Computed values

Q: What does HSE06 hybrid DFT give for Cd3TeS2(010) (Fdd2) (S-terminated, with Cd2Te beneath, from the bulk band edges)?
A: The surface electron affinity is 4.54 eV.

Task: estimate the r²SCAN+rVV10 result for the (010) surface of MoO3 (Pc) (ending in O over half a plane of O and O, from the bulk band edges).
Answer: surface electron affinity 7.51 eV
When MoO3 (Pnma) is measured, the surface electron affinity is 6.4 eV.

Task: estimate the HSE06 hybrid DFT result for RuPS(100) (P2_1/c) (S-terminated, with Ru beneath, from the bulk band edges).
Answer: surface electron affinity 4.76 eV

Q: What does HSE06 hybrid DFT give for NaYPO4F(110) (C2/m) (F-terminated, with O beneath, from the bulk band edges)?
A: The surface electron affinity is 0.42 eV.